DFT results

Within r2SCAN, monoclinic PbMg(SO4)2 in C2/m is found to have an E_f of -1.86 eV atom⁻¹.